Calculated properties

Within DFT-r2SCAN, monoclinic Gd2Si2O7 (space group P2_1/c) is found to have a volume of the unit cell of 521.8 Å³ and a number of atoms in the cell of 44.
tetragonal Nd2VCrO6 (space group P4/mmm) was studied in SevenNet-l3i5 (machine-learned potential), where its volume of the unit cell (Z = 1) equals 120.4 Å³.